First-principles data

According to r2SCAN meta-GGA, Sc$_{6}$Si$_{5}$ (Ibam, no. 72) has a permittivity at 633 nm (ε1) of 1.8 and a permittivity at 633 nm (ε2) of 22.

At the r2SCAN+rVV10 level, cubic Nb$_{3}$Pt(111) with a fcc Pd(111) overlayer shows a work of separation of 4.73 J/m², a shortest distance across of 2.51 Å and a contact potential of 1.42 eV.

At the G0W0 with spin-orbit coupling level, SrCaGe (Pnma, no. 62) shows a calculated band gap of 1.0 eV.

According to r2SCAN with HSE06 band edges, a NbAu$_{2}$/α-Ga$_{2}$O$_{3}$(11$\bar{2}$0) stack (remark: this method failed its lab check) has an electron barrier of 1.01 eV and a hole barrier of 3.62 eV.

At the HSE06 hybrid DFT level, a randomly substituted solid solution of Cu$_{3}$AsS$_{3}$Se (I$\bar{4}$2m, no. 121) shows a calculated least direct gap of 0.60 eV.

At the PBEsol+DMFT level, Mn$_{2}$NiSn (P4/mmm, no. 123) shows a largest lasting moment of a d shell in the paramagnet of 3.377 μB and a largest instantaneous moment of a d shell of 3.557 μB.

At the r2SCAN meta-GGA level, Ir$_{3}$S$_{4}$ (C2/m, no. 12) shows a bulk modulus of 185 GPa.

At the PBEsol+SOC level, YIrSi$_{3}$ (I4mm, no. 107) shows a superconducting gap of 0.032 meV, a London penetration depth of 60 nm, a coherence length of 2900 nm, a Sommerfeld coefficient with phonon enhancement of 4.1 mJ/(K² mol of formula units), a states of both spins at Fermi level of 0.26 per eV per atom and a plasma energy of 3.9 eV.

According to r2SCAN+rVV10, Cu2WSe4 (P-42m) has a bulk over shear modulus of 1.60, a longitudinal sound speed of 2.84 km/s, a transverse sound speed of 1.66 km/s, a mean sound speed of 1.84 km/s, a Debye temperature of 190 K and a minimum lattice thermal conductivity of 0.41 W/(m K).

At the AM05 level, Mn$_{3}$Pb (Pm$\bar{3}$m, no. 221) (remark: not the ground state) shows a net moment of 2.7 μB/atom.

According to rSCAN, WMo$_{3}$ (P4/nmm, no. 129) has a volume of 16 Å³/atom.

At the r2SCAN+rVV10 level, RbPbBiBr$_{6}$ (P$\bar{3}$1c, no. 163) shows a mean Bader charge (Rb) of 0.86 e, a mean Bader charge (Pb) of 1.21 e, a mean Bader charge (Bi) of 1.54 e and a mean Bader charge (Br) of -0.60 e.

At the r2SCAN meta-GGA level, V$_{3}$Au$_{5}$ (Amm2, no. 38) shows a calculated band gap of 0.0 eV.

At the r2SCAN meta-GGA level, the (010) surface of Al10Ge2O19 (Cmc21) (ending in AlO2 over Al) shows a filled surface states above valence top of 0.78 eV and a tensile surface stress averaged over directions of 0.3 N/m.

At the r2SCAN+rVV10 level, C$_{7}$H$_{11}$N$_{3}$O$_{2}$S (P$\bar{1}$, no. 2) shows an electrons per atom (filled shells, C 2p) of 2.6, a band centre from the valence band top (filled shells, C 2p) of -5.56 eV, an electrons per atom (filled shells, H 1s) of 0.6, a band centre from the valence band top (filled shells, H 1s) of -6.03 eV, an electrons per atom (filled shells, O 2p) of 4.4 and a band centre from the valence band top (filled shells, O 2p) of -4.60 eV.

At the r2SCAN+rVV10 level, Nb$_{2}$Se$_{3}$ (C2/m, no. 12) shows a resistivity times mean free path along worst axis of 243 ×10⁻¹⁶ Ω m².

According to r2SCAN meta-GGA, a self-trapped hole (STH) in MgCN$_{2}$ (magnesium cyanamide) (P6$_{3}$/mmc, no. 194) has a trapping energy of 0.22 eV, a level above valence band of 0.92 eV and a distortion energy of 0.70 eV.

According to r2SCAN meta-GGA, LiZnN (lithium zinc nitride) (Pnma, no. 62) has a density of 4.89 g/cm³, an energy above competing phases of 41 meV/atom and a cohesive energy of 2.96 eV/atom. Experiment gives LiZnN (antifluorite type, F-43m) a density of 4.61 g/cm³.

At the r2SCAN meta-GGA level, Mn$_{2}$Al$_{3}$ (P4$_{1}$32, no. 213) (temperature: 600 K) shows a frequency below which heat is carried (50%) of 81 cm-1 and a frequency below which heat is carried (90%) of 195 cm-1.

According to r2SCAN meta-GGA, SrCuP$_{2}$ (Cmcm, no. 63) has an interband ε2 (0.5 eV) of 27, an interband ε2 (0.75 eV) of 16, an interband ε2 (1 eV) of 10, an interband ε2 (1.25 eV) of 5.1, an interband ε2 (1.5 eV) of 5.2 and an interband ε2 (2 eV) of 5.2.

According to r2SCAN+rVV10, PaI$_{3}$Cl (C2/m, no. 12) has an energy above hull of 62 meV/atom, a cohesive energy of 3.86 eV/atom, a density of 5.06 g/cm³ and a formation energy with spin-orbit coupling of -1.342 eV/atom.

At the r2SCAN meta-GGA level, HfMnAu4 (P4/mmm) (at 4 GPa) shows a lowest optical phonon at the zone centre (negative if imaginary) of 60.24 cm⁻¹.

According to HSE06 hybrid DFT, Na3AlH6 (Fm-3m) has an electronic permittivity of 3.02, a refractive index of 1.74, a birefringence of 0.000, a reflectance below the gap of 0.073 and an electronic polarisability of 10.9 Å³ per formula unit.

At the HSE06 hybrid DFT level, substitutional vanadium on the Hf site in non-crystalline AlHfO (atomic ratio Al:Hf:O = 25:12.5:62.5) (site-averaged) (remark: this method missed its lab check; a learned potential made the glass) shows a vertical level above valence band (charge -1 to 0) of 1.40 eV, a vertical level below conduction band (charge -1 to 0) of 4.33 eV, a vertical level above valence band (charge -2 to -1) of 3.34 eV and a vertical level below conduction band (charge -2 to -1) of 2.39 eV.

At the r2SCAN+rVV10 level, Cd substituting for Mn (next to 4 Co and 4 Mn) in Mn2CoAl (F-43m) (1 in 16) (remark: doubtful: the run may have ended in a false, metastable or unconverged electronic or spin state) shows a substitution energy of 1.3 eV.

At the r2SCAN meta-GGA level, LaYAg (Cmcm) shows a unscreened plasma energy of free electrons of 3.22 eV, a least unscreened plasma energy over polarisations of 2.44 eV, a lowest plasmon of 6.02 eV, a plasmonic quality −ε1/ε2 at 633 nm of 0.32, a sunlight absorbed by an opaque piece of 40 % and a daylight through a 10 nm film of 28 %.

According to r2SCAN meta-GGA, the Mo$_{5}$TeO$_{16}$(101) surface (Pma2, no. 28) (remark: may be polar) has a surface energy of 0.5 J/m2.

At the r2SCAN meta-GGA level, Zr2Nb2Pt (I4/mmm) shows a states at Fermi level with spin-orbit coupling of 0.89 per eV per atom and a cohesive energy with spin-orbit coupling of 6.28 eV/atom.

According to r2SCAN meta-GGA, MgBe$_{2}$TeO$_{6}$ (C2/c, no. 15) has an electron density of states mass of 0.52 m_e, an effective density of conduction states at 300 K of 9.4e+18 per cm³, a distance to the next conduction band of 1.08 eV, a hole mass of 3.3 m_e, a hole density of states mass of 4.5 m_e and an effective density of valence states at 300 K of 2.4e+20 per cm³.

According to HSE06 hybrid DFT, Rb5AgAs2 (P63/mmc) has a calculated band gap of 0.7 eV.

At the r2SCAN+SOC level, holes in Na2MgB4N4H20 (I41/a) (remark: The holes are so heavy that they may hop rather than move in bands, which the calculation assumes) shows a Seebeck coefficient at 900 K (doping 1e+18 per cm³) of 837 μV/K, a Seebeck coefficient at 900 K (doping 1e+19 per cm³) of 639 μV/K, a Seebeck coefficient at 900 K (doping 1e+20 per cm³) of 440 μV/K and a Seebeck coefficient at 900 K (doping 1e+21 per cm³) of 240 μV/K.

At the HSE06+SOC level, positive charge carriers (holes) in Pb$_{2}$PdBr$_{6}$ (P2$_{1}$/c, no. 14) shows a Seebeck coefficient at 300 K (doping 1e+18 per cm³) of 642 μV/K, a Seebeck coefficient at 300 K (doping 1e+19 per cm³) of 443 μV/K, a Seebeck coefficient at 300 K (doping 1e+20 per cm³) of 246 μV/K and a Seebeck coefficient at 300 K (doping 1e+21 per cm³) of 69 μV/K.